r2SCAN gives Ce3Pa2PuN6 (C2/m) an energy above hull of 3 meV/atom, a cohesive energy of 6.47 eV/atom, a states at Fermi level of 0.60 per eV per atom, an unenhanced Sommerfeld coefficient of 16.8 mJ/(mol K²), a density of 10.56 g/cm³ and a formation energy with spin-orbit coupling of -1.768 eV/atom.

PBEsol+DMFT at 600 K with a fixed double counting predicts that Hf$_{2}$Ti$_{5}$ (R$\bar{3}$m, No. 166) (double counting: fixed, bands: pbesol, kelvin: 600) has a magnetic ions' share of the states at the poorer edge of the gap by DMFT, taken as 0 if there is no gap or a wide band sets it of 0.00 % and an electronic heat capacity coefficient by DMFT of 26.6 mJ/(mol K²).

r2SCAN predicts that Na$_{2}$SnO$_{3}$ (disodium tin trioxide) (C2/c, No. 15) has a vibrational entropy (50 K) of 5.4 J/(mol K), a vibrational entropy (100 K) of 25.8 J/(mol K), a vibrational entropy (200 K) of 76.2 J/(mol K), a vibrational entropy (298 K) of 120.0 J/(mol K), a vibrational entropy (600 K) of 212.4 J/(mol K) and a vibrational entropy (1000 K) of 286.2 J/(mol K).

r2SCAN predicts that La$_{3}$Co$_{2}$Si$_{4}$ (C2/m, No. 12) has an energy above hull of 67 meV/atom, a cohesive energy of 5.09 eV/atom, a states at Fermi level of 0.43 per eV per atom, an unenhanced Sommerfeld coefficient of 9.18 mJ/(mol K²) and a density of 5.92 g/cm³.

r2SCAN predicts that Mg$_{6}$NiSn (P4$_{2}$cm, No. 101) has an energy above hull of 23 meV/atom, a cohesive energy of 2.39 eV/atom, a states at Fermi level of 0.25 per eV per atom, an unenhanced Sommerfeld coefficient of 4.80 mJ/(mol K²), a density of 3.22 g/cm³ and a formation energy with spin-orbit coupling of -0.121 eV/atom.

PBEsol+DMFT gives NbSn$_{3}$Se$_{7}$Te (P3m1, No. 156) an electronic heat capacity coefficient γ of 13.90 mJ/(mol K²).

PBEsol+DMFT gives HfZr$_{2}$Ni$_{4}$Ge$_{2}$Si$_{2}$ (Immm, No. 71) an electronic heat capacity coefficient γ of 8.04 mJ/(mol K²).

r2SCAN, harmonic gives orthorhombic palladium monosilicide (PdSi) a ratio of the lowest phonon gap's upper edge to its lower (1 if there is no gap) by r2SCAN of 1.19, a zero-point energy by r2SCAN of 38.7 meV per atom and a vibrational entropy at 298 K by r2SCAN of 57.6 J/(mol K).